Calculated properties

According to r2SCAN meta-GGA, the (111) surface of Mg2Pd in Fd-3m, #227 has a WF of 3.2 eV.